Simulation summary

Formula & Symmetry & Case & Functional & Transition level (+2/0) above E$_{v}$ [eV] & Transition level (+2/0) below E$_{c}$ [eV] & Transition level (0/−2) above E$_{v}$ [eV] & Transition level (0/−2) below E$_{c}$ [eV] \\
\hline
antimony(III) sulfide & C2/m & sulfur self-interstitial ($\mathrm{S_{i}}$) & HSE06 & 0.47 & 1.14 & 1.10 & 0.50 \\